First-principles data

compound, space group, system, method, remark, "pair binding energy ((La_Zr–Y_Zr) (q = +1) formed from La_Zr (q = +1) + Y_Zr (q = 0), energy cost of separating the pair) [eV]"
HfZrO4, Pc, "La on Zr's site next to Y on Zr's site, an ordered alloy", DFT-HSE06, the host may rearrange around La_Zr–Y_Zr(+1); the host may rearrange around La_Zr(+1), 0.82